B12EuH12 [P31c, no. 159] / r2SCAN / electric field gradient Vzz at Eu -4.84 ×10²¹ V/m² / Eu-site field-gradient asymmetry parameter 0.00 / magnitude of the Eu quadrupole coupling constant 106 MHz / highest nuclear quadrupole resonance frequency of europium 31.7 MHz
Bi2P2Pd7Sr [C2/m, no. 12] / r2SCAN / electric field gradient Vzz at Sr 5.52 ×10²¹ V/m² / Sr-site field-gradient asymmetry parameter 0.55 / magnitude of the Sr quadrupole coupling constant 40.7 MHz / highest nuclear quadrupole resonance frequency of strontium 6.62 MHz / electric field gradient Vzz at Bi -12.9 ×10²¹ V/m² / Bi-site field-gradient asymmetry parameter 0.27
Ba3Bi2Pd4 [C2/m, no. 12] / r²SCAN+rVV10 / electric field gradient Vzz at Bi -44.3 ×10²¹ V/m² / Bi-site field-gradient asymmetry parameter 0.07 / magnitude of the Bi quadrupole coupling constant 452 MHz / highest nuclear quadrupole resonance frequency of bismuth 75.3 MHz
Ba2CaMg3 [P4/mmm, no. 123] / r2SCAN / electric field gradient Vzz at Ba -3.63 ×10²¹ V/m² / Ba-site field-gradient asymmetry parameter 0.00 / magnitude of the Ba quadrupole coupling constant 20.7 MHz / highest nuclear quadrupole resonance frequency of barium 10.4 MHz / electric field gradient Vzz at Ca 1.07 ×10²¹ V/m² / Ca-site field-gradient asymmetry parameter 0.00
HfCuSn2 [P4/nmm] / r2SCAN / electric field gradient Vzz at Hf -7.26 ×10²¹ V/m² / Hf-site field-gradient asymmetry parameter 0.00 / magnitude of the Hf quadrupole coupling constant 592 MHz / highest nuclear quadrupole resonance frequency of hafnium 127 MHz / electric field gradient Vzz at Cu -0.12 ×10²¹ V/m² / Cu-site field-gradient asymmetry parameter 0.00
F5HgRb2 [C2/c, no. 15] / r2SCAN / electric field gradient Vzz at Rb 3.71 ×10²¹ V/m² / Rb-site field-gradient asymmetry parameter 0.72 / magnitude of the Rb quadrupole coupling constant 12.0 MHz / highest nuclear quadrupole resonance frequency of rubidium 6.48 MHz
NpRu2Si2 [I4/mmm] / r2SCAN / electric field gradient Vzz at Ru 4.03 ×10²¹ V/m² / Ru-site field-gradient asymmetry parameter 0.03 / magnitude of the Ru quadrupole coupling constant 44.8 MHz / highest nuclear quadrupole resonance frequency of ruthenium 13.5 MHz / electric field gradient Vzz at Si 2.20 ×10²¹ V/m² / Si-site field-gradient asymmetry parameter 0.02
CoPtRuTa [Pmmm, no. 47] / r2SCAN / electric field gradient Vzz at Ta -4.33 ×10²¹ V/m² / magnitude of the Ta quadrupole coupling constant 332 MHz / highest nuclear quadrupole resonance frequency of tantalum 71.0 MHz / electric field gradient Vzz at Co 3.00 ×10²¹ V/m² / Co-site field-gradient asymmetry parameter 0.88
Zr10Sn3Sb3 [P-62m] / r2SCAN / electric field gradient Vzz at Sn 10.4 ×10²¹ V/m² / Sn-site field-gradient asymmetry parameter 0.85 / electric field gradient Vzz at Sb -9.57 ×10²¹ V/m² / Sb-site field-gradient asymmetry parameter 0.88 / magnitude of the Sb quadrupole coupling constant 126 MHz / highest nuclear quadrupole resonance frequency of antimony 33.9 MHz
La6P2Se3S [C2/m] / r²SCAN+rVV10 / electric field gradient Vzz at P 0.33 ×10²¹ V/m² / P-site field-gradient asymmetry parameter 0.55 / electric field gradient Vzz at S -0.45 ×10²¹ V/m² / S-site field-gradient asymmetry parameter 0.38 / magnitude of the S quadrupole coupling constant 0.754 MHz / highest nuclear quadrupole resonance frequency of sulfur 0.386 MHz
BiIrNiO6 [P42nm, no. 102] / r²SCAN+U / electric field gradient Vzz at Bi 19.3 ×10²¹ V/m² / Bi-site field-gradient asymmetry parameter 0.20 / magnitude of the Bi quadrupole coupling constant 197 MHz / highest nuclear quadrupole resonance frequency of bismuth 32.7 MHz / electric field gradient Vzz at Ni -1.00 ×10²¹ V/m²
Ge3LaOs [I4mm, no. 107] / r2SCAN / electric field gradient Vzz at La 1.14 ×10²¹ V/m² / La-site field-gradient asymmetry parameter 0.00 / magnitude of the La quadrupole coupling constant 5.69 MHz / highest nuclear quadrupole resonance frequency of lanthanum 1.22 MHz
Y2NiGe6 [Amm2] / r2SCAN / electric field gradient Vzz at Ni -3.10 ×10²¹ V/m² / Ni-site field-gradient asymmetry parameter 0.37 / magnitude of the Ni quadrupole coupling constant 12.1 MHz / highest nuclear quadrupole resonance frequency of nickel 6.21 MHz
Ag2AlIn [C2/m, no. 12] / r2SCAN / electric field gradient Vzz at Ag 3.25 ×10²¹ V/m² / Ag-site field-gradient asymmetry parameter 0.53 / electric field gradient Vzz at In -5.86 ×10²¹ V/m² / In-site field-gradient asymmetry parameter 0.96 / magnitude of the In quadrupole coupling constant 109 MHz / highest nuclear quadrupole resonance frequency of indium 16.8 MHz
K2S4Te [C2/m, no. 12] / r²SCAN+rVV10 / electric field gradient Vzz at K -0.97 ×10²¹ V/m² / K-site field-gradient asymmetry parameter 0.61 / magnitude of the K quadrupole coupling constant 1.42 MHz / highest nuclear quadrupole resonance frequency of potassium 0.751 MHz / electric field gradient Vzz at Te -110 ×10²¹ V/m² / Te-site field-gradient asymmetry parameter 0.05
Au2Ge2Mg2Sr [R-3m, no. 166] / r2SCAN / electric field gradient Vzz at Sr 0.56 ×10²¹ V/m² / Sr-site field-gradient asymmetry parameter 0.00 / magnitude of the Sr quadrupole coupling constant 4.15 MHz / highest nuclear quadrupole resonance frequency of strontium 0.691 MHz / electric field gradient Vzz at Mg 0.57 ×10²¹ V/m² / Mg-site field-gradient asymmetry parameter 0.00